mercury arsenide (HgAs2) in Pna21, temperature: 600, bands: hse06, carriers: electrons, doping: 19 by strained cells' levels (r2SCAN, without spin-orbit coupling) → electrons' deformation potential 4.0 eV
mercury beryllium telluride (Hg2BeTe3) in Cc by strained cells' levels (r2SCAN, without spin-orbit coupling) → electrons' deformation potential 6.0 eV